crystal	symmetry	theory	remark	result
K2Ag2GeS4	Fddd, No. 70	PBE	-	unit cell volume 1882 Å³; number of formula units Z 8
SrCe5Ni3	P4/mmm, No. 123	r2SCAN	-	volume of the conventional unit cell (9 atoms) 226.7 Å³
MgHfCdB3	P-3m1, No. 164	r2SCAN	-	cell volume V (Z = 2) 151.2 Å³
In2TlAl2Sb5	Imm2, No. 44	SCAN+rVV10	-	cell volume 648.0 Å³; number of formula units Z 2
InGaP2	P3m1	PBE+D3(BJ)	-	unit cell volume 91.94 Å³; number of formula units Z 1
Ta3NbW2	P4/mmm, No. 123	MS-PBEl	-	unit cell volume 101.9 Å³; number of atoms in the cell 6
HfRhGe	P-62m, No. 189	r2SCAN	-	unit cell volume 146.3 Å³; number of atoms in the cell 9
Ga3AlAs4	Pm, No. 6	PET-OMat-S (machine-learned potential)	-	cell volume V (8 atoms) 189.9 Å³
CoAu3	I4/mmm, No. 139	LDA	not the ground state	cell volume V 120.9 Å³; number of formula units Z 2
Ge4SSeTe2	Pm, No. 6	rVV10	-	unit cell volume 216.0 Å³; number of atoms in the cell 8
rhombohedral Sb	R-3m	PBEsol	-	conventional cell volume (hexagonal axes) 178.8 Å³; number of atoms in the cell 6; volume per atom 29.80 Å³
BaPtTe	P-6m2, No. 187	r2SCAN	-	volume of the unit cell (3 atoms) 87.61 Å³
HfV2O6	Pbcn, No. 60	r2SCAN+U	-	volume of the conventional unit cell 367.2 Å³; number of formula units Z 4; volume per atom 10.20 Å³
cubic TiAl3	-	r2SCAN	-	cell volume V (Z = 1) 61.92 Å³
Cu4AuSc5O10	C2/m, No. 12	HSE06	-	unit cell volume (40 atoms) 519.6 Å³; volume per atom 12.99 Å³
ZrTaWN3	P3m1, No. 156	PBEsol	-	volume of the conventional unit cell (Z = 1) 64.00 Å³
MgZr2Sn	I4/mmm, No. 139	PBEsol	-	volume of the conventional unit cell (Z = 2) 168.3 Å³
Pb4SSe3	P4/mmm, No. 123	PBE	-	cell volume 233.4 Å³; number of formula units Z 1
BaBi2S4	Cmcm, No. 63	r2SCAN	-	unit-cell volume 772.0 Å³; number of formula units Z 4; volume per atom 27.57 Å³
pyrite-type PdAs2	-	r2SCAN	-	conventional cell volume (12 atoms) 219.1 Å³; volume per atom 18.26 Å³
TaNbC2	R-3m, No. 166	LDA	-	unit-cell volume (hexagonal axes) 128.8 Å³; number of formula units Z 3
Mn7Pd9	I4/mmm, No. 139	HSE06	-	unit cell volume (Z = 2) 488.6 Å³
WC	Cmcm, No. 63	PBEsol	-	unit cell volume (8 atoms) 87.72 Å³; volume per atom 10.96 Å³
cubic Rb2KInF6	-	r2SCAN	-	cell volume (Z = 4) 759.6 Å³